Calculated properties

Task: estimate the Boltzmann equation in PBEsol result for ScAlCO [R-3m] (temperature: 300, grain: 20).
Answer: directionally averaged lattice thermal conductivity κ_l at 300 K from the phonon BTE with PBEsol force constants 14.90 W m-1 K-1, smallest principal value of the PBEsol BTE lattice thermal conductivity tensor at 300 K 14.73 W m-1 K-1, ratio of highest to lowest directional lattice thermal conductivity at 300 K from the Boltzmann transport equation with PBEsol 1.02, average fractional linewidth Γ/ω at T = 300 K from the phonon BTE with PBEsol force constants 2.58 %, relative contribution of phonon coherences to the lattice thermal conductivity at 300 K (BTE, PBEsol) 2.17 % and κ_l,avg (300 K, grain size 20 nm, BTE/PBEsol) 5.26 W m-1 K-1

Q: What does Boltzmann equation in PBEsol give for chalcopyrite AgAlTe2 (temperature: 300)?
A: The directionally averaged lattice thermal conductivity κ_l at 300 K from the phonon BTE with PBEsol force constants is 2.13 W m-1 K-1, the smallest principal value of the PBEsol BTE lattice thermal conductivity tensor at 300 K is 2.04 W m-1 K-1, the ratio of highest to lowest directional lattice thermal conductivity at 300 K from the Boltzmann transport equation with PBEsol is 1.07, the average fractional linewidth Γ/ω at T = 300 K from the phonon BTE with PBEsol force constants is 2.31 % and the relative contribution of phonon coherences to the lattice thermal conductivity at 300 K (BTE, PBEsol) is 3.79 %.